Calculated properties

At the DFT-PBEsol level, NaLaSe2 [R-3m] shows a volume of the unit cell (hexagonal axes) of 332.3 Å³ and a number of formula units Z of 3.

According to DFT-HSE06, Al₄GaNPAs₃ [Cm, #8] has a cell volume of 389.6 Å³ and a number of formula units Z of 2.

At the DFT-r2SCAN level, Y₃Pd₂Cd₄ [C2/m, #12] shows a unit cell volume (Z = 2) of 411.8 Å³.

At the r2SCAN+rVV10 level, Ba4CuGaSi2 [Amm2] shows a volume of the unit cell of 508.2 Å³, a number of atoms in the cell of 16 and a volume per atom of 31.76 Å³.

According to rev-vdW-DF2, As₂NbTe₃ [P3̄m1, #164] has a unit cell volume of 303.6 Å³ and a number of atoms in the cell of 12.

According to HSE12, Li₅PO [P4/mmm, #123] has a unit cell volume (7 atoms) of 76.03 Å³.

At the DFT-r2SCAN level, BaPb₂ [Pnma, #62] shows a volume of the conventional unit cell (24 atoms) of 929.8 Å³.

According to HSEsol, calcite-type zinc carbonate has a unit cell volume (hexagonal axes) of 274.2 Å³, a number of formula units Z of 6 and a volume per atom of 9.140 Å³.

According to DFT-HSE06, TaZrCN [P63mc] has a volume of the conventional unit cell of 93.75 Å³, a number of atoms in the cell of 8 and a volume per atom of 11.72 Å³.

At the DFT-r2SCAN level, Be₃B₂O₃N₂ [R3m, #160] shows a unit cell volume (hexagonal axes, Z = 3) of 192.9 Å³.

According to AM05, Ir3Ga [Pm-3m] has a unit cell volume of 56.09 Å³, a number of formula units Z of 1 and a volume per atom of 14.02 Å³.

At the DFT (LDA) level, Y₄SeS₂ [R3̄m, #166] shows a cell volume V (hexagonal axes) of 471.9 Å³ and a number of atoms in the cell of 21.

According to PET-OMAD-S+D3(BJ) (machine-learned potential), CdSe (cadmium selenide) [R3m, #160] has a unit cell volume (hexagonal axes, 24 atoms) of 654.1 Å³ and a volume per atom of 27.25 Å³.

At the revPBE level, CuPt [P4/mmm, #123] shows a unit cell volume of 28.30 Å³ and a number of atoms in the cell of 2.

At the optB86b-vdW level, GeSn₆C [P3m1, #156] shows a conventional cell volume of 231.9 Å³ and a number of formula units Z of 1.

At the DFT-r2SCAN level, C14 NbCr₂ shows a unit cell volume (Z = 4) of 164.4 Å³.